{"formula": "Ga0.633Ru0.367Sb", "sg": "F-43m, No. 216", "case": "disordered solid solution", "xc": "r2SCAN+rVV10", "remark": "The cell didn't keep the structure that is given, since its atoms moved up to 2.6 Å from their sites and it was strained by 10%, so its values are those of a distorted form", "mean lengths of the given structures bonds (Ga–Sb) [Å]": 2.93, "mean lengths of the given structures bonds (Ru–Sb) [Å]": 2.64}